Simulation summary

wurtz-kesterite SnZnLi2Se4, conduction electrons
functional: r2SCAN+SOC
maximum power factor per unit relaxation time (PF/τ) for Seebeck magnitudes ≥ 100 μV/K at 300 K: 9.0 ×10¹⁰ W/(m K² s)

3R-molybdenum diselenide, p-type carriers
functional: HSE06+SOC
maximum power factor per unit relaxation time (PF/τ) for Seebeck magnitudes ≥ 100 μV/K at 300 K: 4.0 ×10¹⁰ W/(m K² s)
maximum power factor per unit relaxation time (PF/τ) for Seebeck magnitudes ≥ 100 μV/K at 600 K: 20 ×10¹⁰ W/(m K² s)

Ba2NaIO6 (space group Fm-3m), conduction electrons
functional: r2SCAN+SOC
maximum PF/τ at 300 K: 2.9 ×10¹⁰ W/(m K² s)
maximum PF/τ at 600 K: 8.0 ×10¹⁰ W/(m K² s)
maximum PF/τ at 900 K: 14 ×10¹⁰ W/(m K² s)

VCaF7 (space group P21/m), conduction electrons
functional: HSE06+SOC
remark: The electrons are so heavy that they may hop rather than move in bands, which the calculation assumes
maximum PF/τ at 300 K: 7.0 ×10¹⁰ W/(m K² s)
maximum PF/τ at 600 K: 5.8 ×10¹⁰ W/(m K² s)
maximum PF/τ at 900 K: 4.4 ×10¹⁰ W/(m K² s)

Cu2ZrSe3 (space group C2/m), holes
functional: r2SCAN+SOC
remark: The undoped crystal's own electrons and holes change the coefficient by 10 μV/K or more up to 10¹⁸ per cm³ at 600 K and up to 10¹⁹ at 900 K, and the second set's often at heavier doping and lower temperature too. Those values, of which some even have their sign reversed, hang on the gap, and on giving electrons and holes the same relaxation time. r2SCAN usually makes a gap too narrow
maximum PF/τ at 300 K: 9.7 ×10¹⁰ W/(m K² s)
maximum PF/τ at 600 K: 25 ×10¹⁰ W/(m K² s)
maximum PF/τ at 900 K: 39 ×10¹⁰ W/(m K² s)

MoP2O8 (space group P21212), conduction electrons
functional: r2SCAN+SOC
remark: The electrons are so heavy that they may hop rather than move in bands, which the calculation assumes
maximum PF/τ at 300 K: 9.4 ×10¹⁰ W/(m K² s)
maximum PF/τ at 600 K: 8.9 ×10¹⁰ W/(m K² s)
maximum PF/τ at 900 K: 7.5 ×10¹⁰ W/(m K² s)

barium calcium niobate (space group P-3m1), conduction electrons
functional: r2SCAN+SOC
maximum PF/τ at 300 K: 28 ×10¹⁰ W/(m K² s)
maximum PF/τ at 600 K: 61 ×10¹⁰ W/(m K² s)
maximum PF/τ at 900 K: 82 ×10¹⁰ W/(m K² s)

Sc3YO6 (space group P21/m), conduction electrons
functional: HSE06+SOC
maximum PF/τ at 300 K: 4.4 ×10¹⁰ W/(m K² s)
maximum PF/τ at 600 K: 11 ×10¹⁰ W/(m K² s)
maximum PF/τ at 900 K: 17 ×10¹⁰ W/(m K² s)

vanadium dioxyfluoride (space group Pnma), conduction electrons
functional: r2SCAN+SOC
maximum PF/τ at 300 K: 8.6 ×10¹⁰ W/(m K² s)
maximum PF/τ at 600 K: 13 ×10¹⁰ W/(m K² s)
maximum PF/τ at 900 K: 12 ×10¹⁰ W/(m K² s)

Mg2Zn3SeS4 (space group I-4m2), electrons
functional: HSE06+SOC
maximum PF/τ at 300 K: 1.9 ×10¹⁰ W/(m K² s)
maximum PF/τ at 600 K: 5.2 ×10¹⁰ W/(m K² s)
maximum PF/τ at 900 K: 9.3 ×10¹⁰ W/(m K² s)

Cd2Sn2Sb3P (space group C2), electrons
functional: r2SCAN+SOC
remark: The undoped crystal's own electrons and holes change the coefficient by 10 μV/K or more up to 10¹⁸ per cm³ at 600 K and up to 10¹⁹ at 900 K, and the second set's often at heavier doping and lower temperature too. Those values hang on the gap, and on giving electrons and holes the same relaxation time. r2SCAN usually makes a gap too narrow. HSE06 gives these bands a gap of 0.26 eV
maximum power factor per unit relaxation time (PF/τ) for Seebeck magnitudes ≥ 100 μV/K at 300 K: 0.45 ×10¹⁰ W/(m K² s)

tristrontium tungstate (space group P21/c), conduction electrons
functional: HSE06+SOC
maximum PF/τ at 300 K: 9.0 ×10¹⁰ W/(m K² s)
maximum PF/τ at 600 K: 23 ×10¹⁰ W/(m K² s)
maximum PF/τ at 900 K: 31 ×10¹⁰ W/(m K² s)

strontium bromide (space group Pnma), p-type carriers
functional: HSE06+SOC
maximum PF/τ at 300 K: 11 ×10¹⁰ W/(m K² s)
maximum PF/τ at 600 K: 18 ×10¹⁰ W/(m K² s)

B2 rhodium aluminide (space group Pm-3m), conduction electrons
functional: r2SCAN+SOC
remark: The undoped crystal's own electrons and holes change the coefficient by 10 μV/K or more up to 10²¹ per cm³ at 300 K, up to 10²¹ at 600 K and up to 10²¹ at 900 K, and the second set's often at heavier doping and lower temperature too. Those values hang on the overlap, and on giving electrons and holes the same relaxation time. HSE06 gives these bands no gap
maximum PF/τ at 300 K: 0.95 ×10¹⁰ W/(m K² s)
maximum PF/τ at 600 K: 4.7 ×10¹⁰ W/(m K² s)
maximum PF/τ at 900 K: 12 ×10¹⁰ W/(m K² s)

pseudowollastonite-type strontium germanate (space group C2/c), p-type carriers
functional: HSE06+SOC
maximum PF/τ at 300 K: 9.2 ×10¹⁰ W/(m K² s)

rhodium sesquioxide(II), p-type carriers
functional: r2SCAN+SOC
remark: The undoped crystal's own electrons and holes change the coefficient by 10 μV/K or more up to 10¹⁸ per cm³ at 600 K and up to 10¹⁹ at 900 K, and the second set's often at heavier doping and lower temperature too. Those values, of which some even have their sign reversed, hang on the gap, and on giving electrons and holes the same relaxation time. r2SCAN usually makes a gap too narrow. HSE06 gives these bands a gap of 2.53 eV
maximum PF/τ at 300 K: 18 ×10¹⁰ W/(m K² s)
maximum PF/τ at 600 K: 29 ×10¹⁰ W/(m K² s)
maximum PF/τ at 900 K: 32 ×10¹⁰ W/(m K² s)

vacancy-ordered double perovskite cesium tin(IV) chloride, p-type carriers
functional: HSE06+SOC
maximum PF/τ at 300 K: 21 ×10¹⁰ W/(m K² s)
maximum PF/τ at 600 K: 31 ×10¹⁰ W/(m K² s)
maximum PF/τ at 900 K: 36 ×10¹⁰ W/(m K² s)

HgAg4Ge2S7 (space group Cc), conduction electrons
functional: r2SCAN+SOC
maximum PF/τ at 300 K: 1.6 ×10¹⁰ W/(m K² s)
maximum PF/τ at 600 K: 4.3 ×10¹⁰ W/(m K² s)
maximum PF/τ at 900 K: 7.5 ×10¹⁰ W/(m K² s)

BeGeSb2 (space group I-42d), p-type carriers
functional: r2SCAN+SOC
remark: The undoped crystal's own electrons and holes change the coefficient by 10 μV/K or more up to 10¹⁹ per cm³ at 300 K, up to 10¹⁹ at 600 K and up to 10²⁰ at 900 K, and the second set's often at heavier doping and lower temperature too. Those values hang on the gap, and on giving electrons and holes the same relaxation time. r2SCAN usually makes a gap too narrow. HSE06 gives these bands a gap of 0.36 eV
maximum power factor per unit relaxation time (PF/τ) for Seebeck magnitudes ≥ 100 μV/K at 600 K: 15 ×10¹⁰ W/(m K² s)
maximum power factor per unit relaxation time (PF/τ) for Seebeck magnitudes ≥ 100 μV/K at 900 K: 33 ×10¹⁰ W/(m K² s)

CuDyGe (space group P63mc), conduction electrons
functional: r2SCAN+SOC
remark: The undoped crystal's own electrons and holes change the coefficient by 10 μV/K or more up to 10²¹ per cm³ at 300 K, up to 10²¹ at 600 K and up to 10²¹ at 900 K, and the second set's often at heavier doping and lower temperature too. Those values hang on the overlap, and on giving electrons and holes the same relaxation time. r2SCAN can close a real gap. In the DFT code and without spin-orbit coupling, HSE06 gives these bands no gap
maximum PF/τ at 300 K: 3.8 ×10¹⁰ W/(m K² s)
maximum PF/τ at 600 K: 12 ×10¹⁰ W/(m K² s)
maximum PF/τ at 900 K: 20 ×10¹⁰ W/(m K² s)

3R-molybdenum ditelluride, conduction electrons
functional: r2SCAN+SOC
remark: The undoped crystal's own electrons and holes change the coefficient by 10 μV/K or more up to 10¹⁹ per cm³ at 900 K, and the second set's often at heavier doping and lower temperature too. Those values hang on the gap, and on giving electrons and holes the same relaxation time. r2SCAN usually makes a gap too narrow. HSE06 gives these bands a gap of 1.18 eV
maximum PF/τ at 300 K: 30 ×10¹⁰ W/(m K² s)
maximum PF/τ at 600 K: 64 ×10¹⁰ W/(m K² s)
maximum PF/τ at 900 K: 85 ×10¹⁰ W/(m K² s)

ZnHgTe2 (space group P-4m2), conduction electrons
functional: r2SCAN+SOC
remark: The undoped crystal's own electrons and holes change the coefficient by 10 μV/K or more up to 10¹⁸ per cm³ at 900 K, and the second set's often at heavier doping and lower temperature too. Those values hang on the gap, and on giving electrons and holes the same relaxation time. r2SCAN usually makes a gap too narrow. HSE06 gives these bands a gap of 0.67 eV
maximum PF/τ at 300 K: 0.73 ×10¹⁰ W/(m K² s)
maximum PF/τ at 600 K: 3.1 ×10¹⁰ W/(m K² s)
maximum PF/τ at 900 K: 8.8 ×10¹⁰ W/(m K² s)

Sr2WN3 (space group P-1), electrons
functional: HSE06+SOC
maximum PF/τ at 300 K: 7.0 ×10¹⁰ W/(m K² s)
maximum PF/τ at 600 K: 19 ×10¹⁰ W/(m K² s)
maximum PF/τ at 900 K: 30 ×10¹⁰ W/(m K² s)

stannite-type GaZn2CuSe4, p-type carriers
functional: HSE06+SOC
maximum PF/τ at 300 K: 9.2 ×10¹⁰ W/(m K² s)
maximum PF/τ at 600 K: 33 ×10¹⁰ W/(m K² s)
maximum PF/τ at 900 K: 60 ×10¹⁰ W/(m K² s)